1. La2Ru2Zn [C2/c]: DFT (r2SCAN) ΔE$_{hull}$ 48 meV/atom, cohesive energy 4.67 eV per atom, electronic DOS g(E$_{F}$) 0.37 per eV per atom, unrenormalized Sommerfeld coefficient γ$_{0}$ 4.35 mJ/(mol K²), D$_{calc}$ 8.34 g cm⁻³
2. Ti$_{2}$Sb [#139]: DFT (r2SCAN) ΔE$_{hull}$ 60 meV/atom, cohesive energy 4.46 eV per atom, electronic DOS g(E$_{F}$) 0.64 per eV per atom, unrenormalized Sommerfeld coefficient γ$_{0}$ 4.50 mJ/(mol K²), D$_{calc}$ 6.60 g cm⁻³, ΔH$_{f}$ (incl. SOC) -0.489 eV per atom
3. Lu$_{3}$Gd$_{5}$O$_{12}$ [#24]: DFT (r2SCAN) C$_{v}$(50 K) 78 J/(mol K), C$_{v}$(100 K) 188 J/(mol K), C$_{v}$(200 K) 340 J/(mol K), C$_{v}$(298 K) 412 J/(mol K), C$_{v}$(600 K) 474 J/(mol K), C$_{v}$(1000 K) 490 J/(mol K)
4. HfRhPtAl [I-4m2]: PBEsol+DMFT coefficient of the T-linear term in the electronic heat capacity 1.504 mJ/(mol K²)